DFT results

Q: What does DFT-r2SCAN give for Ti5Ge (Cmmm)?
A: The formation energy is -0.28 eV/atom.